Simulation summary

rhombohedral Fe25Ir2 [No. 160], two widely spaced dopants; DFT (PBEsol) (remark: doubtful: the cells may be in different spin or electronic states, so their differences needn't come from the stated change); interaction energy of the pair (negative for attraction): -0.147 eV
triclinic GaSn7Si6Ge10 [No. 1], two widely spaced dopants; SOGGA (remark: doubtful: it includes the strain energy of another functional's geometry); interaction energy of the pair (negative for attraction): 0.124 eV
triclinic La3Y6In9Bi2Te16 [No. 1], dopants on nearby sites; TM (remark: doubtful: it includes the strain energy of another functional's geometry); interaction energy of the pair (negative for attraction): 0.168 eV
triclinic AlGe9Si2 [No. 1], dopant pair: middle; mBEEF (remark: doubtful: it includes the strain energy of another functional's geometry); interaction energy of the pair (negative for attraction): 0.099 eV